r2SCAN meta-GGA run on HfNi15 [P4/mmm] finished: cell volume (16 atoms) = 177.3 Å³
r2SCAN meta-GGA run on Fe3Rh3Ir2 [Pmmm] finished: unit-cell volume (8 atoms) = 107.3 Å³
SevenNet-l3i5 (machine-learned potential) run on orthorhombic BaAg2VSe4 [I222] finished: volume of the conventional unit cell (Z = 2) = 440.7 Å³, volume per atom = 27.54 Å³
GGA-PBEsol run on tetragonal NiRuAl2 [P4/mmm] finished: unit cell volume (Z = 1) = 50.14 Å³
r2SCAN meta-GGA run on orthorhombic K3Ag2Cl5 [Imm2] finished: cell volume V (Z = 2) = 540.0 Å³
rev-vdW-DF2 run on SnGeSe2 [Pmc21] finished: conventional cell volume = 202.5 Å³, number of formula units Z = 2
r2SCAN meta-GGA run on Si3O6I [C2/m] finished: unit cell volume = 1578 Å³, number of atoms in the cell = 80
r2SCAN, at 300 K with vibrations run on B2 ruthenium aluminide finished: cell volume (Z = 1) = 26.76 Å³
r2SCAN meta-GGA run on orthorhombic Tl2Cu2SnTe4 [Ibam] finished: volume of the unit cell = 1111 Å³, number of formula units Z = 4, volume per atom = 30.85 Å³
rev-vdW-DF2 run on cubic Al4Sb3N [P-43m] finished: volume of the conventional unit cell = 189.4 Å³, number of atoms in the cell = 8, volume per atom = 23.67 Å³
GGA-PBE run on tetragonal MgSnS2 [P4/mmm] finished: cell volume V = 87.06 Å³, number of formula units Z = 1
GGA-PBEsol run on hexagonal Co4PtNi [P6/mmm] finished: unit cell volume (6 atoms) = 68.18 Å³
MACE-MPA-0 (machine-learned potential) run on cubic PbNbO3 [Pm-3m] finished: unit-cell volume (5 atoms) = 69.76 Å³
r2SCAN meta-GGA run on tetragonal Mn3Pt12Si [P4/mmm] finished: volume of the conventional unit cell = 237.6 Å³, number of atoms in the cell = 16
optB88-vdW run on monoclinic Sr6SbAs2Br3 [C2/m] finished: cell volume V (Z = 2) = 824.2 Å³
SCAN run on orthorhombic MoNb5N6 [Cmmm] finished: unit cell volume (24 atoms) = 260.0 Å³, volume per atom = 10.83 Å³
r2SCAN meta-GGA run on vacancy-ordered double perovskite rubidium hexachlorozirconate finished: unit cell volume = 1066 Å³, number of atoms in the cell = 36
GGA-PBEsol run on orthorhombic WSn3O8 [Pmmm] finished: conventional cell volume (12 atoms) = 147.0 Å³
SevenNet-0 (machine-learned potential) run on tetragonal Fe4ZrSi3 [P4/mmm] finished: unit cell volume (Z = 1) = 95.22 Å³
RPBE run on matlockite-type lanthanum oxychloride finished: unit-cell volume (Z = 2) = 123.7 Å³, volume per atom = 20.61 Å³
r2SCAN+rVV10 run on monoclinic AgAuS2 [C2/m] finished: cell volume = 160.8 Å³, number of atoms in the cell = 8, volume per atom = 20.10 Å³
PET-MAD-S 1.6 (machine-learned potential) run on tetragonal CsRbNaScF6 [P42/mmc] finished: unit cell volume = 328.2 Å³, number of atoms in the cell = 20
r2SCAN meta-GGA run on TiPtAu [I4mm] finished: volume of the unit cell = 97.56 Å³, number of atoms in the cell = 6
SevenNet-l3i5 (machine-learned potential) run on trigonal Ag2SnBi [P3m1] finished: volume of the conventional unit cell = 398.2 Å³, number of atoms in the cell = 16
GGA-PBEsol run on trigonal Lu2C [P-3m1] finished: volume of the conventional unit cell (Z = 1) = 60.28 Å³, volume per atom = 20.09 Å³
r2SCAN meta-GGA run on monoclinic In3GaBNP4 [Cm] finished: unit-cell volume = 383.5 Å³, number of atoms in the cell = 20, volume per atom = 19.18 Å³
MACE-MPA-0 (machine-learned potential) run on cubic ZrV3 [Fm-3m] finished: conventional cell volume = 249.5 Å³, number of formula units Z = 4
optPBE-vdW run on Zr3ZnAl2 [P4/mmm] finished: volume of the unit cell (Z = 1) = 115.3 Å³, volume per atom = 19.22 Å³
PET-OMat-S (machine-learned potential) run on delta-V2O5 [C2/c] finished: volume of the unit cell (Z = 4) = 298.4 Å³, volume per atom = 10.66 Å³
GGA-PBEsol run on monoclinic CaCeNb2O8 [C2] finished: cell volume = 296.4 Å³, number of formula units Z = 2
GGA-PBEsol run on monoclinic Ta2MoCN2 [Pm] finished: unit cell volume (Z = 1) = 66.73 Å³
MACE-MPA-0 (machine-learned potential) run on monoclinic Cd5ZnTe6 [C2/m] finished: conventional cell volume (Z = 2) = 714.0 Å³, volume per atom = 29.75 Å³